Simulation summary

formula	space group	functional	Fermi-level density of states [per eV per atom]
Ba2Sr3Pd2	C2/m, #12	DFT-r2SCAN	0.56